{"compound": "C₅H₅BClNO₂", "space_group": "P2₁/c", "method": "r²SCAN+rVV10 shifted to the HSE06 gap", "onset of direct absorption at 1 per μm [eV]": 4.97, "calculated onset above band gap [eV]": 0.05, "onset of direct absorption at 10 per μm [eV]": 5.03, "direct absorption at 589 nm [per μm]": 0.00, "efficiency of an ideal solar cell 0.5 μm thick by direct absorption [%]": 0.0}
{"compound": "beta-HfMo2O8", "space_group": "C2/c", "method": "r²SCAN shifted to the HSE06 gap", "onset of direct absorption at 1 per μm [eV]": 4.51, "calculated onset above band gap [eV]": 0.14, "onset of direct absorption at 10 per μm [eV]": 4.81, "direct absorption at 589 nm [per μm]": 0.00, "efficiency of an ideal solar cell 0.5 μm thick by direct absorption [%]": 0.0}
{"compound": "C₂₈H₂₈N₄O₂S₂", "space_group": "P1̄", "method": "r²SCAN+rVV10 shifted to the HSE06 gap", "onset of direct absorption at 1 per μm [eV]": 3.10, "calculated onset above band gap [eV]": 0.00, "onset of direct absorption at 10 per μm [eV]": 3.63, "direct absorption at 589 nm [per μm]": 0.00, "efficiency of an ideal solar cell 0.5 μm thick by direct absorption [%]": 2.4}
{"compound": "UTlOBr₄", "space_group": "C2/m", "method": "r²SCAN+rVV10 shifted to the HSE06 gap", "onset of direct absorption at 1 per μm [eV]": 3.33, "calculated onset above band gap [eV]": 0.59, "onset of direct absorption at 10 per μm [eV]": 3.70, "direct absorption at 589 nm [per μm]": 0.00, "efficiency of an ideal solar cell 0.5 μm thick by direct absorption [%]": 2.0}
{"compound": "Na2MnGaF7", "space_group": "P3121", "method": "r²SCAN+U shifted to the HSE06 gap", "onset of direct absorption at 1 per μm [eV]": 5.84, "calculated onset above band gap [eV]": 1.21, "onset of direct absorption at 10 per μm [eV]": 8.48, "direct absorption at 589 nm [per μm]": 0.00, "efficiency of an ideal solar cell 0.5 μm thick by direct absorption [%]": 0.0}
{"compound": "NiZnBaF₇", "space_group": "P2₁/c", "method": "r²SCAN+U shifted to the HSE06 gap", "onset of direct absorption at 1 per μm [eV]": 2.97, "calculated onset above band gap [eV]": 0.03, "onset of direct absorption at 10 per μm [eV]": 3.17, "direct absorption at 589 nm [per μm]": 0.00, "efficiency of an ideal solar cell 0.5 μm thick by direct absorption [%]": 4.8}
{"compound": "LaHAt₂", "space_group": "P6₃/mmc", "method": "r²SCAN shifted to the HSE06 gap + spin-orbit coupling", "onset of direct absorption at 1 per μm [eV]": 2.99, "calculated onset above band gap [eV]": 0.13, "onset of direct absorption at 10 per μm [eV]": 3.31, "direct absorption at 589 nm [per μm]": 0.00, "efficiency of an ideal solar cell 0.5 μm thick by direct absorption [%]": 4.8}
{"compound": "Ta₂TeO₈", "space_group": "C2/m", "method": "r²SCAN shifted to the HSE06 gap", "onset of direct absorption at 1 per μm [eV]": 4.88, "calculated onset above band gap [eV]": 0.46, "onset of direct absorption at 10 per μm [eV]": 5.46, "direct absorption at 589 nm [per μm]": 0.00, "efficiency of an ideal solar cell 0.5 μm thick by direct absorption [%]": 0.0}